ZrNi5 [Cmmm] by r2SCAN → energy above the ground-state hull 93 meV atom⁻¹, E_coh per atom 5.03 eV/atom, DOS at EF 0.99 per eV per atom, γ_band 13.98 mJ/(mol K²), calculated density 8.82 g/cm³ [experimental value: ZrNi5 (AuBe5 type, F-43m): Sommerfeld coefficient 34.5 mJ/(mol K²)]
InPdPt2 [I-4m2] by r2SCAN → energy above the ground-state hull 42 meV atom⁻¹, E_coh per atom 4.88 eV/atom, DOS at EF 0.51 per eV per atom, γ_band 4.84 mJ/(mol K²), calculated density 15.66 g/cm³, formation energy with SOC -0.391 eV/atom
CuPdLaGe2 [P4/nmm] by r2SCAN → energy above the ground-state hull 21 meV atom⁻¹, E_coh per atom 4.66 eV/atom, DOS at EF 0.36 per eV per atom, γ_band 4.20 mJ/(mol K²), calculated density 7.98 g/cm³
Ga12NiLa2 [P4/nbm] by r2SCAN → energy above the ground-state hull 2 meV atom⁻¹, E_coh per atom 3.58 eV/atom, DOS at EF 0.24 per eV per atom, γ_band 8.5 mJ/(mol K²), calculated density 6.86 g/cm³